When CaLaPt2Ga2 [P-3m1] is calculated with DFT (r2SCAN), the Ca-site V_zz is -1.20 ×10²¹ V/m², the η of the EFG at Ca is 0.00, the absolute value of the nuclear quadrupole coupling constant of calcium is 1.19 MHz, the max. NQR freq. (Ca) is 0.254 MHz, the La-site V_zz is -9.18 ×10²¹ V/m² and the η of the EFG at La is 0.00.
When MgWB4 [Immm] is calculated with DFT (r2SCAN), the B-site V_zz is 0.82 ×10²¹ V/m², the η of the EFG at B is 0.93, the absolute value of the nuclear quadrupole coupling constant of boron is 0.808 MHz and the max. NQR freq. (B) is 0.459 MHz.
When orthorhombic B2CrW [Amm2] is calculated with DFT (r2SCAN), the W-site V_zz is 10.8 ×10²¹ V/m², the η of the EFG at W is 0.57, the Cr-site V_zz is 0.97 ×10²¹ V/m², the η of the EFG at Cr is 0.96, the absolute value of the nuclear quadrupole coupling constant of chromium is 3.53 MHz and the max. NQR freq. (Cr) is 2.01 MHz.
When trigonal BaMnMoO6 [P312] is calculated with r2SCAN+U, the O-site V_zz is 4.09 ×10²¹ V/m², the η of the EFG at O is 0.64, the absolute value of the nuclear quadrupole coupling constant of oxygen is 2.53 MHz and the max. NQR freq. (O) is 0.712 MHz.
We ran r2SCAN+rVV10 on monoclinic MnPtTe4 [C2/m] and found that its Mn-site V_zz is 1.60 ×10²¹ V/m², its η of the EFG at Mn is 0.30, its absolute value of the nuclear quadrupole coupling constant of manganese is 12.8 MHz and its max. NQR freq. (Mn) is 3.76 MHz.
We ran DFT (r2SCAN) on tetragonal CuNiPt [P4/nmm] and found that its Ni-site V_zz is 0.91 ×10²¹ V/m², its η of the EFG at Ni is 0.00, its absolute value of the nuclear quadrupole coupling constant of nickel is 3.56 MHz, its max. NQR freq. (Ni) is 1.78 MHz and its Cu-site V_zz is -0.02 ×10²¹ V/m².
We ran DFT (r2SCAN) on tetragonal AuCoNbZn [P4mm] and found that its Nb-site V_zz is 0.90 ×10²¹ V/m², its η of the EFG at Nb is 0.00, its absolute value of the nuclear quadrupole coupling constant of niobium is 6.97 MHz, its max. NQR freq. (Nb) is 1.16 MHz and its η of the EFG at Co is 0.00.
We ran r2SCAN+rVV10 on tetragonal FFr2H [I41/amd] and found that its F-site V_zz is -0.35 ×10²¹ V/m² and its η of the EFG at F is 0.00.
We ran DFT (r2SCAN) on orthorhombic Cu10HfY [Pmmm] and found that its Y-site V_zz is 6.58 ×10²¹ V/m², its η of the EFG at Y is 0.17, its Hf-site V_zz is 19.0 ×10²¹ V/m², its η of the EFG at Hf is 0.20, its absolute value of the nuclear quadrupole coupling constant of hafnium is 1550 MHz and its max. NQR freq. (Hf) is 331 MHz.
When orthorhombic MnRh5Zn6 [Immm] is calculated with DFT (r2SCAN), the Mn-site V_zz is 2.02 ×10²¹ V/m², the η of the EFG at Mn is 0.86, the absolute value of the nuclear quadrupole coupling constant of manganese is 16.1 MHz and the max. NQR freq. (Mn) is 4.35 MHz.
When BaRuZnGa2 [P4/mmm] is calculated with DFT (r2SCAN), the Ga-site V_zz is -20.4 ×10²¹ V/m², the η of the EFG at Ga is 0.16, the absolute value of the nuclear quadrupole coupling constant of gallium is 84.2 MHz and the max. NQR freq. (Ga) is 42.3 MHz.
When monoclinic PdSbSe3 [P21/m] is calculated with r2SCAN+rVV10, the Sb-site V_zz is -9.18 ×10²¹ V/m², the η of the EFG at Sb is 0.04, the absolute value of the nuclear quadrupole coupling constant of antimony is 120 MHz and the max. NQR freq. (Sb) is 36.1 MHz.
When orthorhombic Cs2KNpO5 [Immm] is calculated with DFT (r2SCAN), the Cs-site V_zz is -16.9 ×10²¹ V/m², the η of the EFG at Cs is 0.01, the absolute value of the nuclear quadrupole coupling constant of cesium is 1.40 MHz, the max. NQR freq. (Cs) is 0.300 MHz, the K-site V_zz is 2.69 ×10²¹ V/m² and the η of the EFG at K is 0.05.
When Mg6Pd5In [Immm] is calculated with DFT (r2SCAN), the In-site V_zz is 2.90 ×10²¹ V/m², the η of the EFG at In is 0.52, the absolute value of the nuclear quadrupole coupling constant of indium is 54.1 MHz and the max. NQR freq. (In) is 8.82 MHz.
We ran DFT (r2SCAN) on Li2CdSiO4 [Pnma] and found that its Si-site V_zz is 0.44 ×10²¹ V/m² and its η of the EFG at Si is 0.73.
We ran DFT (r2SCAN) on tetragonal As2CrO2Y2Zn [P-4m2] and found that its Y-site V_zz is 8.10 ×10²¹ V/m², its η of the EFG at Y is 0.01, its Cr-site V_zz is 1.37 ×10²¹ V/m², its η of the EFG at Cr is 0.00, its absolute value of the nuclear quadrupole coupling constant of chromium is 4.97 MHz and its max. NQR freq. (Cr) is 2.49 MHz.